First-principles data

Crystal & Space group & Functional & Result \\
\hline
Sc2CH2 & I-4m2 & PET-OMat-S (machine-learned potential) & unit-cell volume (10 atoms) 173.6 Å³; volume per atom 17.36 Å³ \\
omeiite (OsAs$_{2}$) & #58 & AM05 & unit-cell volume 100.3 Å³; number of formula units Z 2; volume per atom 16.71 Å³ \\